HgSb₂Te₅Tl₂ (space group R3m, no. 160)
functional: r²SCAN+rVV10
volume of the conventional unit cell (hexagonal axes): 1017 Å³
number of atoms in the cell: 30

MoCo (space group Pmma)
functional: r2SCAN
volume of the conventional unit cell (4 atoms): 50.56 Å³

Heusler CuRh₂Sn
functional: PET-OMat-S (machine-learned potential)
volume of the conventional unit cell (Z = 4): 239.7 Å³

K₂Te₅ (space group C2/m, no. 12)
functional: MS1
volume of the conventional unit cell (Z = 2): 534.4 Å³

FeO₄RbV (space group I4̄, no. 82)
functional: r²SCAN+rVV10
volume of the conventional unit cell (Z = 2): 246.1 Å³

Hf7Zr3 (space group Immm)
functional: PBEsol
volume of the conventional unit cell: 434.4 Å³
number of atoms in the cell: 20

MgSmSn₂ (space group P4/mmm, no. 123)
functional: r2SCAN
volume of the conventional unit cell (Z = 1): 101.2 Å³

Li₂NbO₆Sb (space group P4/m, no. 83)
functional: SevenNet-l3i5 (machine-learned potential)
volume of the conventional unit cell (Z = 1): 116.5 Å³

InGa3S4 (space group P3m1)
functional: rVV10
volume of the conventional unit cell (8 atoms): 187.9 Å³

Ge₇Pb (space group I4̄2m, no. 121)
functional: r2SCAN
volume of the conventional unit cell: 397.4 Å³
number of formula units Z: 2

C₆Hf₄NbW₃ (space group P1, no. 1)
functional: r2SCAN
volume of the conventional unit cell (14 atoms): 179.1 Å³

3C-SiC (space group F-43m)
functional: PET-OMAD-S (machine-learned potential)
volume of the conventional unit cell: 82.76 Å³
number of formula units Z: 4